First-principles data

intermetallic UPtSn in P-62m, No. 189 by HISS (remark: other calculations of this phase find no net moment) => total spin moment per formula unit 3.13 μB
NaPuSeS in R3m, No. 160 by DFT (r2SCAN) => total spin moment per formula unit 5.0 μB